{"formula": "SrHf0.25Ti0.75O3/BaTiO3 on BaTiO3(001)", "xc": "a dielectric-dependent hybrid + SOC", "hole barrier from the first layer into the second [eV]": -0.258, "theoretical first layer's gap [eV]": 3.686, "theoretical second layer's gap [eV]": 3.187}